Computed values

| formula | symmetry | theory | bulk modulus divided by modulus of rigidity | P-wave velocity V<sub>P</sub> [km s⁻¹] | transverse speed of sound [km s⁻¹] | Debye-averaged speed of sound [km s⁻¹] | Debye temperature T<sub>D</sub> [K] | minimum lattice thermal conductivity [W/m·K] |
|---|---|---|---|---|---|---|---|---|
| orthorhombic NaAl(CO<sub>3</sub>)(OH)<sub>2</sub> | Imma, orthorhombic | r²SCAN | 2.51 | 6.17 | 3.15 | 3.53 | 492 | 1.5 |